Calculated properties

Fe1 Ga1 Ge1 (F-43m, cubic) / PBEsol+DMFT / Sommerfeld coefficient γ 8.769 mJ/(mol K²)
Ni2 Pd1 (Fmmm, orthorhombic) / PBEsol+DMFT / Sommerfeld coefficient γ 73.65 mJ/(mol K²)
Ru2CuAl3, (010) film, about 12 Å thick ({110} on the underlying cubic axes), with Ir for the outermost Ru / PBEsol+DMFT / Sommerfeld coefficient γ 5.136 mJ/(mol K²)
MgNiH3 (Pm-3m) / PBEsol+DMFT / Sommerfeld coefficient γ 1.510 mJ/(mol K²)